DFT results

the Au(001)–paratellurite-structured TeO2(101) interface was studied in r2SCAN+rVV10, where its metal–substrate distance equals 2.36 Å.

the Sn(100)–Ga2O3(010) (β-gallia type) interface was studied in r2SCAN+rVV10, where its metal–substrate distance equals 2.11 Å.

Within r2SCAN+rVV10, the Rh(111)–zabuyelite-structured Li2CO3(001) interface is found to have a metal–substrate distance of 2.47 Å.

NiAl(110) on Pb-ended PbTiO3(100) (tetragonal perovskite structure) was studied in r2SCAN+rVV10, where its metal–substrate distance equals 2.39 Å.